Bi2CuO4 in I4cm was studied in r2SCAN+U, where its computed band gap equals 2.0 eV. As measured, Bi2CuO4 (phase not stated) has a band gap of 1.5 eV (photocathode material).
Within HSE, MgMnBr4 in P2/m is found to have a computed band gap of 4.5 eV.
Within r2SCAN+U, MnLiCs₂O₄ in Cmc2₁ is found to have a computed band gap of 2.3 eV.
Within HSE, Pa6UN12 in R-3 is found to have a computed band gap of 2.8 eV.
Mn5Pd in P-3m1 was studied in HISS (remark: doubtful), where its computed band gap equals 0.0 eV.
Within HSE, V₃IrO₉ in C2/c is found to have a computed band gap of 1.6 eV.
Ir₆HfGe₆ in P6/mmm was studied in HSE, where its computed band gap equals 0.0 eV.
Within r2SCAN+rVV10, GaCl₂F in C2/m is found to have a computed band gap of 4.6 eV.